Computed values

1. LuZr8 (P6/mmm): r²SCAN+SOC unit-cell volume 211.7 Å³, number of atoms in the cell 9
2. PrVO4 (I41/amd): PBE+U unit cell volume 366.2 Å³, number of formula units Z 4
3. ScInAl2N4 (Pm): DFT-PBE unit-cell volume 101.9 Å³, number of formula units Z 1
4. Pd2CuAl3 (P4/mmm): DFT (r2SCAN) volume of the conventional unit cell 82.74 Å³, number of formula units Z 1
5. ThCSb (P4/nmm): r²SCAN+rVV10 unit cell volume (6 atoms) 148.4 Å³, volume per atom 24.73 Å³
6. BaCdSbF (P4/nmm): HSE06+D3 volume of the conventional unit cell 196.6 Å³, number of atoms in the cell 8
7. ThRhSn (P-62m): DFT (r2SCAN) unit cell volume 203.1 Å³, number of formula units Z 3, volume per atom 22.57 Å³
8. Cs3RbO8 (C2): SevenNet-l3i5 (machine-learned potential) (remark: doubtful: it relaxed to a cell whose proportions differ from the given one's by over 8%) unit cell volume 569.5 Å³, number of atoms in the cell 24